DFT results

When electron carriers in strontium vanadium nitride Sr2VN3 [Cmce] is calculated with r2SCAN+SOC, the thermopower S with 1e+18 carriers/cm³ at 300 K is -510 uV/K, the thermopower S with 1e+19 carriers/cm³ at 300 K is -314 uV/K, the thermopower S with 1e+20 carriers/cm³ at 300 K is -140 uV/K and the thermopower S with 1e+21 carriers/cm³ at 300 K is -38 uV/K.
When p-type conduction in BrH2O6RbSe2Zn [P2/c] is calculated with r2SCAN+SOC, the thermopower S with 1e+18 carriers/cm³ at 300 K is 661 uV/K, the thermopower S with 1e+19 carriers/cm³ at 300 K is 463 uV/K, the thermopower S with 1e+20 carriers/cm³ at 300 K is 270 uV/K and the thermopower S with 1e+21 carriers/cm³ at 300 K is 91 uV/K.
We ran r2SCAN+SOC on electron carriers in barium zirconium titanium oxide Ba3Zr2TiO9 [P-3m1] and found that its thermopower S with 1e+18 carriers/cm³ at 300 K is -606 uV/K, its thermopower S with 1e+19 carriers/cm³ at 300 K is -409 uV/K, its thermopower S with 1e+20 carriers/cm³ at 300 K is -223 uV/K and its thermopower S with 1e+21 carriers/cm³ at 300 K is -87 uV/K.
When electron carriers in gold hafnium telluride Au2HfTe3 [C2/m] is calculated with HSE06+SOC, the thermopower S with 1e+18 carriers/cm³ at 300 K is -566 uV/K, the thermopower S with 1e+19 carriers/cm³ at 300 K is -370 uV/K, the thermopower S with 1e+20 carriers/cm³ at 300 K is -191 uV/K and the thermopower S with 1e+21 carriers/cm³ at 300 K is -53 uV/K.
When electron carriers in lanthanum phosphide LaP7 [P21/c] is calculated with r2SCAN+SOC (remark: The undoped crystal's own electrons and holes change the coefficient by 10 μV/K or more up to 10¹⁸ per cm³ at 900 K, and the second set's often at heavier doping and lower temperature too. Those values hang on the gap, and on giving electrons and holes the same relaxation time. r2SCAN usually makes a gap too narrow. HSE06 gives these bands a gap of 1.43 eV), the thermopower S with 1e+18 carriers/cm³ at 300 K is -552 uV/K, the thermopower S with 1e+19 carriers/cm³ at 300 K is -354 uV/K, the thermopower S with 1e+20 carriers/cm³ at 300 K is -163 uV/K and the thermopower S with 1e+21 carriers/cm³ at 300 K is -45 uV/K.
We ran HSE06+SOC on holes in Ba2Ca2BiPO [I4mm] and found that its thermopower S with 1e+18 carriers/cm³ at 300 K is 384 uV/K, its thermopower S with 1e+19 carriers/cm³ at 300 K is 199 uV/K and its thermopower S with 1e+20 carriers/cm³ at 300 K is 57 uV/K.
We ran HSE06+SOC on electrons in LiOH·H2O [C2/m] and found that its thermopower S with 1e+18 carriers/cm³ at 300 K is -419 uV/K, its thermopower S with 1e+19 carriers/cm³ at 300 K is -227 uV/K and its thermopower S with 1e+20 carriers/cm³ at 300 K is -76 uV/K.
When electron carriers in ClHSc [R-3m] is calculated with HSE06+SOC, the thermopower S with 1e+18 carriers/cm³ at 300 K is -30 uV/K, the thermopower S with 1e+19 carriers/cm³ at 300 K is -30 uV/K, the thermopower S with 1e+20 carriers/cm³ at 300 K is -32 uV/K and the thermopower S with 1e+21 carriers/cm³ at 300 K is -32 uV/K.
We ran r2SCAN+SOC on electrons in BaAg2SnSe2S2 [C2] (remark: The undoped crystal's own electrons and holes change the coefficient by 10 μV/K or more up to 10¹⁸ per cm³ at 900 K, and the second set's often at heavier doping and lower temperature too. Those values hang on the gap, and on giving electrons and holes the same relaxation time. r2SCAN usually makes a gap too narrow. HSE06 gives these bands a gap of 1.10 eV) and found that its thermopower S with 1e+18 carriers/cm³ at 300 K is -341 uV/K, its thermopower S with 1e+19 carriers/cm³ at 300 K is -158 uV/K and its thermopower S with 1e+20 carriers/cm³ at 300 K is -45 uV/K.
We ran HSE06+SOC on p-type conduction in calcium molybdenum oxide Ca2MoO5 [C2] and found that its thermopower S with 1e+18 carriers/cm³ at 300 K is 682 uV/K, its thermopower S with 1e+19 carriers/cm³ at 300 K is 484 uV/K, its thermopower S with 1e+20 carriers/cm³ at 300 K is 289 uV/K and its thermopower S with 1e+21 carriers/cm³ at 300 K is 120 uV/K.
When holes in K2Au2P2Se6 [C2/m] is calculated with HSE06+SOC, the thermopower S with 1e+18 carriers/cm³ at 300 K is 578 uV/K, the thermopower S with 1e+19 carriers/cm³ at 300 K is 380 uV/K, the thermopower S with 1e+20 carriers/cm³ at 300 K is 192 uV/K and the thermopower S with 1e+21 carriers/cm³ at 300 K is 42 uV/K.
We ran HSE06+SOC on electron carriers in hardystonite (Ca2O7Si2Zn) and found that its thermopower S with 1e+18 carriers/cm³ at 300 K is -397 uV/K, its thermopower S with 1e+19 carriers/cm³ at 300 K is -206 uV/K and its thermopower S with 1e+20 carriers/cm³ at 300 K is -65 uV/K.
We ran r2SCAN+SOC on p-type conduction in rhombohedral C3S [R3m] and found that its thermopower S with 1e+18 carriers/cm³ at 300 K is 673 uV/K, its thermopower S with 1e+19 carriers/cm³ at 300 K is 475 uV/K, its thermopower S with 1e+20 carriers/cm³ at 300 K is 281 uV/K and its thermopower S with 1e+21 carriers/cm³ at 300 K is 104 uV/K.
We ran r2SCAN+SOC on electrons in ErP [Fm-3m] (remark: The undoped crystal's own electrons and holes change the coefficient by 10 μV/K or more up to 10²⁰ per cm³ at 300 K, up to 10²⁰ at 600 K and up to 10²¹ at 900 K, and the second set's often at heavier doping and lower temperature too. Those values hang on the overlap, and on giving electrons and holes the same relaxation time. r2SCAN can close a real gap. In the DFT code and without spin-orbit coupling, HSE06 gives these bands no gap) and found that its thermopower S with 1e+18 carriers/cm³ at 300 K is -5 uV/K, its thermopower S with 1e+19 carriers/cm³ at 300 K is -5 uV/K, its thermopower S with 1e+20 carriers/cm³ at 300 K is -6 uV/K and its thermopower S with 1e+21 carriers/cm³ at 300 K is -13 uV/K.
We ran HSE06+SOC on p-type conduction in magnesium zinc nitride Mg2ZnN2 [I4/mmm] and found that its thermopower S with 1e+18 carriers/cm³ at 300 K is 682 uV/K, its thermopower S with 1e+19 carriers/cm³ at 300 K is 484 uV/K, its thermopower S with 1e+20 carriers/cm³ at 300 K is 287 uV/K and its thermopower S with 1e+21 carriers/cm³ at 300 K is 108 uV/K.
We ran HSE06+SOC on electron carriers in NO3PSr2 [Pnma] and found that its thermopower S with 1e+18 carriers/cm³ at 300 K is -398 uV/K, its thermopower S with 1e+19 carriers/cm³ at 300 K is -208 uV/K and its thermopower S with 1e+20 carriers/cm³ at 300 K is -65 uV/K.
When p-type conduction in Ge2SSe3 [Cm] is calculated with HSE06+SOC, the thermopower S with 1e+18 carriers/cm³ at 300 K is 551 uV/K, the thermopower S with 1e+19 carriers/cm³ at 300 K is 360 uV/K, the thermopower S with 1e+20 carriers/cm³ at 300 K is 206 uV/K and the thermopower S with 1e+21 carriers/cm³ at 300 K is 96 uV/K.
When electron carriers in Hf-Ru-Ir-Al compound HfRuIrAl [F-43m] is calculated with HSE06+SOC, the thermopower S with 1e+18 carriers/cm³ at 300 K is -615 uV/K, the thermopower S with 1e+19 carriers/cm³ at 300 K is -417 uV/K, the thermopower S with 1e+20 carriers/cm³ at 300 K is -223 uV/K and the thermopower S with 1e+21 carriers/cm³ at 300 K is -56 uV/K.
When electron carriers in magnesium cadmium telluride Mg3CdTe4 [P-43m] is calculated with HSE06+SOC, the thermopower S with 1e+18 carriers/cm³ at 300 K is -272 uV/K, the thermopower S with 1e+19 carriers/cm³ at 300 K is -106 uV/K and the thermopower S with 1e+20 carriers/cm³ at 300 K is -40 uV/K.